DFT results

LiLa2US6 (space group No. 14)
functional: r2SCAN shifted to the HSE06 gap
onset of direct absorption at 1 per μm: 3.43 eV
calculated onset above band gap: 0.71 eV
onset of direct absorption at 10 per μm: 3.73 eV
direct absorption at 589 nm: 0.00 per μm
efficiency of an ideal solar cell 0.5 μm thick by direct absorption: 2.5 %

LiAgCuMg<sub>4</sub>In<sub>2</sub>AlS<sub>10</sub> (space group P1)
functional: r2SCAN
change of the gap with temperature near 300 K at a fixed lattice, with r2SCAN's phonons: -0.696 meV/K